DFT results

1. ZnPtS2 (P4_2/mmc): HSE06, on the structure from r2SCAN ion-clamped dielectric constant from the HSE06 hybrid functional 7.20
2. ZrTaO3F3 (R3), no spin: DFT-r2SCAN heat of formation -3.6 eV atom⁻¹
3. quartz-type boron arsenate (P3_121): DFT-HSE06 magnetization M 0.0 μB per atom
4. Sr2LaH7 (Immm): r2SCAN+rVV10 electron density-of-states effective mass 2.60 m0, m*e along the lightest axis 0.59 m0, effective electron mass mn* in the direction of largest mass 4.31 m0, CB to CB+1 separation ΔE at the CBM k-point 1.89 eV, valence-band DOS effective mass 0.57 m0, mh* along the lightest direction 0.42 m0
5. YNiGe2 (Immm): DFT-r2SCAN calculated density 6.95 g/cc, energy above the convex hull of competing phases 14 meV atom⁻¹, cohesive energy per atom 4.86 eV atom⁻¹, density of states at the Fermi level 0.37 per eV per atom
6. hexagonal lanthanum oxysulfide (P-3m1), +3% biaxial strain in the (0001) plane: DFT-PBEsol (remark: without LO-TO splitting) highest Γ-point phonon frequency 421 cm-1
7. TlIn2Cl3 (C2/m): vdW-DF-cx heat of formation -1.0 eV atom⁻¹
8. NaTlB2S6 (P1): DFT-HSE06 Eg (HSE06) 2.90 eV
9. ordered GaTe0.5Se0.5 (P3m1), two-dimensional structure, 2 layers: PBE+D3(BJ) cleaving energy 0.3 J/m²
10. Nb3MoN4 (P-6m2): DFT (LDA) density of states N(E) averaged over approximately EF ± 0.2 eV 0.276 states/eV per atom
11. CeFeGe3 (I4mm): DFT-r2SCAN V/N 19 Å3/atom
12. ordered Hg0.25Zn0.75O (C2): r2SCAN+rVV10 V/N 13 Å3/atom